Crystal; Symmetry; Method; Remark; Result
chromatite (calcium chromate(VI)); -; r2SCAN; -; "unit-cell volume (24 atoms) 326.9 Å³; volume per atom 13.62 Å³"
Mn1 Ni1; #166; SevenNet-0 (machine-learned potential); not the ground state; "unit-cell volume (hexagonal axes) 65.13 Å³; number of formula units Z 3; volume per atom 10.86 Å³"
BaSrScSbO6; R3; PBEsol; -; "unit-cell volume (hexagonal axes) 402.1 Å³; number of formula units Z 3; volume per atom 13.40 Å³"
Hf1 O1 Se1; #198; r2SCAN; -; "unit-cell volume 195.7 Å³; number of formula units Z 4; volume per atom 16.31 Å³"
Cu1 In2 P1 Se2; #119; r2SCAN+D3(BJ)-ATM; -; unit-cell volume (Z = 2) 296.3 Å³
La1 Nb1 O8 Ta1 Y1; #5; MACE-MPA-0 (machine-learned potential); -; "unit-cell volume (Z = 2) 323.0 Å³; volume per atom 13.46 Å³"
Al2 Ba1 O6 Ti1; #148; r2SCAN; -; "unit-cell volume (hexagonal axes) 404.4 Å³; number of atoms in the cell 30; volume per atom 13.48 Å³"
Mg2 Mn1 N4 Zr1; #10; SevenNet-0 (machine-learned potential); -; unit-cell volume (8 atoms) 84.61 Å³
B1 Sc3 Sn1; #221; PBE; -; unit-cell volume (Z = 1) 100.9 Å³
Nb6WPd; I4/mmm; mBEEF; -; "unit-cell volume 270.6 Å³; number of formula units Z 2"
Al2 As1 Ga4 P5; #25; GFN1-xTB (tight binding); -; "unit-cell volume 266.8 Å³; number of atoms in the cell 12; volume per atom 22.23 Å³"
Ba2LaCu2Si2; R-3m; r2SCAN+rVV10; -; "unit-cell volume (hexagonal axes) 618.0 Å³; number of atoms in the cell 21; volume per atom 29.43 Å³"
Pm(SeO3)Cl; Pnma; r2SCAN; -; unit-cell volume (Z = 4) 478.6 Å³
Ce1 Ir1; #63; r2SCAN+rVV10; -; "unit-cell volume (Z = 4) 172.1 Å³; volume per atom 21.51 Å³"
O9 Sn1 Sr3 Ti2; #123; PBE; -; "unit-cell volume 192.1 Å³; number of atoms in the cell 15; volume per atom 12.81 Å³"
Mn1 Se1 Te1 Zn1; #166; PBE; doubtful; "unit-cell volume (hexagonal axes) 532.3 Å³; number of atoms in the cell 24"
La2CuFeO6; Fm-3m; r2SCAN+U; -; "unit-cell volume (Z = 4) 465.6 Å³; volume per atom 11.64 Å³"
N4 Sc1 Ti4; #87; r2SCAN; -; "unit-cell volume 196.7 Å³; number of formula units Z 2"
Ag1 Br1 Hg1 S1; #51; r2SCAN+D3; -; unit-cell volume (16 atoms) 420.3 Å³
yttrium monochloride (YCl); #221; r2SCAN+D3(BJ); -; "unit-cell volume 40.41 Å³; number of formula units Z 1; volume per atom 20.20 Å³"
Cr4 Ga1 Ni1 S8; #216; MACE-MPA-0 (machine-learned potential); -; unit-cell volume (56 atoms) 979.3 Å³
O8 Pb2 Si1 Sn1; #3; SevenNet-l3i5 (machine-learned potential); -; "unit-cell volume 146.5 Å³; number of formula units Z 1; volume per atom 12.21 Å³"
CaNbNO2; P4mm; Hartree-Fock; -; unit-cell volume (Z = 1) 71.16 Å³
H2 O5 V2; #12; r2SCAN+U+rVV10; -; unit-cell volume (Z = 2) 170.6 Å³
SrAg2SiSSe3; P1; MACE-MPA-0 (machine-learned potential); -; "unit-cell volume 195.5 Å³; number of atoms in the cell 8"
BaAgZnIn; R3m; r2SCAN; -; "unit-cell volume (hexagonal axes) 340.6 Å³; number of formula units Z 3; volume per atom 28.39 Å³"
In2 S4 Sc1; #166; r2SCAN+D3(BJ); -; "unit-cell volume (hexagonal axes) 504.5 Å³; number of formula units Z 3; volume per atom 24.02 Å³"
CuGaBr4; P-42c; r2SCAN+rVV10; -; "unit-cell volume 334.9 Å³; number of formula units Z 2; volume per atom 27.91 Å³"
Fr4 P2 Zn1; #166; HSE06; -; unit-cell volume (hexagonal axes, Z = 3) 960.4 Å³
Cl4 O1 Ta1 Tl1; #5; r2SCAN+rVV10; -; "unit-cell volume 331.0 Å³; number of formula units Z 2; volume per atom 23.64 Å³"
Co2Ta9S6; P-62m; r2SCAN+rVV10; -; unit-cell volume (17 atoms) 299.7 Å³
yttrium molybdate (Y2Mo3O12); #15; r2SCAN; -; unit-cell volume (Z = 4) 909.2 Å³